MACE-MPA-0 (machine-learned potential) run on Pb5Cd2Se2Te5 (#160) finished: cell volume (hexagonal axes) = 1338 Å³, number of atoms in the cell = 42
vdW-DF2 run on NbWMo4 (#2) finished: cell volume = 103.2 Å³, number of atoms in the cell = 6, volume per atom = 17.20 Å³
r2SCAN run on Ru2B (#194) finished: cell volume = 67.68 Å³, number of atoms in the cell = 6, volume per atom = 11.28 Å³
MACE-MPA-0 (machine-learned potential) run on MoRu2Co (Cmcm) finished: cell volume = 215.4 Å³, number of formula units Z = 4
r2SCAN run on Sc5HfAu6 (#71) finished: cell volume = 467.0 Å³, number of formula units Z = 2
PBEsol run on Na2AgScCl6 (#148) finished: cell volume (hexagonal axes) = 714.5 Å³, number of atoms in the cell = 30
r²SCAN+rVV10 run on NbMo2PtTe8 (#10) finished: cell volume = 323.3 Å³, number of formula units Z = 1
r2SCAN run on Pd2HfIn (Fm-3m) finished: cell volume = 280.5 Å³, number of formula units Z = 4
r2SCAN run on KSnO2 (#2) finished: cell volume (Z = 4) = 281.0 Å³
PBEsol run on Ti4Cr3C2N5 (#160) finished: cell volume (hexagonal axes, 42 atoms) = 377.5 Å³
PBE run on Hf9Mo3CrCo (#194) finished: cell volume = 537.3 Å³, number of formula units Z = 2, volume per atom = 19.19 Å³
r2SCAN run on BaScO3 (#221) finished: cell volume (5 atoms) = 72.90 Å³, volume per atom = 14.58 Å³
PBEsol run on Mg2Zn3Se5 (#44) finished: cell volume (20 atoms) = 476.9 Å³, volume per atom = 23.84 Å³
r2SCAN run on HgZn4S2Te3 (#8) finished: cell volume = 515.2 Å³, number of atoms in the cell = 20, volume per atom = 25.76 Å³
LDA run on AgSnSb3Te3 (#160) finished: cell volume (hexagonal axes, Z = 3) = 662.2 Å³
SevenNet-l3i5 (machine-learned potential) run on TiIrGeSi (#65) finished: cell volume (Z = 4) = 234.3 Å³
PET-OMat-S (machine-learned potential) run on LiNbO3 (#12) finished: cell volume = 260.3 Å³, number of atoms in the cell = 20
PBEsol run on VNi (Pmma) finished: cell volume = 45.83 Å³, number of atoms in the cell = 4
PBE run on MgLa2TiO6 (#14) finished: cell volume = 249.4 Å³, number of formula units Z = 2, volume per atom = 12.47 Å³
r²SCAN+rVV10 run on Bi8Te9 (#166) finished: cell volume (hexagonal axes, 51 atoms) = 1782 Å³
PBE run on IrPtSi2 (P21/m) finished: cell volume (8 atoms) = 119.4 Å³
OFR2 run on ScZr3N (#221) finished: cell volume (5 atoms) = 93.63 Å³, volume per atom = 18.73 Å³
r²SCAN+rVV10 run on α-GeSe finished: cell volume = 187.6 Å³, number of formula units Z = 4
PBE run on Eu2AlF7 (P21/c) finished: cell volume (20 atoms) = 322.0 Å³